| Crystal | Symmetry | Theory | Result |
|---|---|---|---|
| CTiV₂ | Cmcm | r2SCAN | C11 433 GPa; C12 108 GPa; C13 156 GPa; C22 383 GPa; C23 140 GPa; C33 415 GPa |
| L12 Pd₃Ti | Pm-3m | r2SCAN | C11 286 GPa; C12 155 GPa; C44 117 GPa |
| BaN₄ | P-1 | r2SCAN | C24 10.1 GPa; C25 4.6 GPa; C26 1.1 GPa; C34 5.0 GPa; C35 -9.3 GPa; C36 -3.2 GPa |
| Al₂O₉Sr₃Ta | P-3m1 | r2SCAN | C11 330 GPa; C12 111 GPa; C13 98.4 GPa; C33 343 GPa; C44 104 GPa; C14 13.9 GPa |
| Co₂MgMn₂O₈ | Imm2 | r2SCAN+U | C11 262 GPa; C12 88.5 GPa; C13 127 GPa; C22 288 GPa; C23 117 GPa; C33 226 GPa |
| BaSr2Al | P4mm | r2SCAN | C11 33.0 GPa; C12 5.3 GPa; C13 10.0 GPa; C33 27.4 GPa; C44 11.8 GPa; C66 13.0 GPa |
| Bi₄La₈SnTe₃ | R-3m | r2SCAN+rVV10 | C11 94.2 GPa; C12 28.3 GPa; C13 42.7 GPa; C33 79.3 GPa; C44 47.3 GPa; C14 -20.3 GPa |
| Cr₃Na₄O₁₄U | P-1 | r2SCAN | C24 6.7 GPa; C25 0.7 GPa; C26 -3.0 GPa; C34 7.1 GPa; C35 -10.5 GPa; C36 -7.3 GPa |
| Eu₂O₂S | P-3m1 | r2SCAN | C11 176 GPa; C12 77.8 GPa; C13 65.0 GPa; C33 163 GPa; C44 66.5 GPa; C14 -4.0 GPa |
| Ag₇In | Fm-3m | r2SCAN | C11 121 GPa; C12 89.2 GPa; C44 45.1 GPa |
| CCsN₅O₂ | C2/c | r2SCAN | C11 21.8 GPa; C12 14.5 GPa; C13 11.3 GPa; C22 23.2 GPa; C23 7.9 GPa; C33 24.8 GPa |
| Sb₂Sn₂Y₅ | Cmce | r2SCAN+rVV10 | C11 138 GPa; C12 40.7 GPa; C13 39.5 GPa; C22 124 GPa; C23 25.0 GPa; C33 125 GPa |
| C₁₀H₁₂O₁₄Y₂ | P-1 | r2SCAN+rVV10 | C11 56.7 GPa; C12 27.3 GPa; C13 24.4 GPa; C22 40.3 GPa; C23 5.3 GPa; C33 62.8 GPa |
| S₅Sm₂Sn | Pbam | r2SCAN | C11 126 GPa; C12 42.0 GPa; C13 50.5 GPa; C22 138 GPa; C23 66.8 GPa; C33 161 GPa |
| pseudo-hollandite Cr₅Se₈Tl | - | r2SCAN | C46 8.4 GPa |
| BClF₄O₂ | Cc | r2SCAN+rVV10 | C44 11.0 GPa; C55 22.8 GPa; C66 7.5 GPa; C15 7.1 GPa; C25 1.5 GPa; C35 10.2 GPa |